Simulation summary

crystal	space group	functional	result
lead hexaselenohypodiphosphate (Pb2P2Se6)	P-31c	r2SCAN+rVV10	conventional cell volume (Z = 2) 571.8 Å³
BaSrO2	P4/mmm	PBEsol	conventional cell volume 76.91 Å³; number of formula units Z 1; volume per atom 19.23 Å³